amorphous B0.8Ba0.2O1.4 on monolayer WSe2
functional: r2SCAN
remark: a learned potential made the glass; this method failed its lab check
insulator mass density ρ: 2.740 g/cm^3
ε_inf (insulator): 2.285

amorphous Hf0.6La0.4O1.54N0.17 on GaN
functional: r2SCAN
remark: a learned potential made the glass
insulator mass density ρ: 7.912 g/cm^3
ε_inf (insulator): 4.410

amorphous La0.5Sm0.5O1.09N0.27 on Si
functional: r2SCAN
remark: a learned potential made the glass; this method failed its lab check
insulator mass density ρ: 6.502 g/cm^3
ε_inf (insulator): 4.717

a-Si0.9B0.1O1.95 gate dielectric on WSe2 monolayer
functional: r2SCAN
remark: a learned potential made the glass; this method failed its lab check
insulator mass density ρ: 2.232 g/cm^3
ε_inf (insulator): 2.149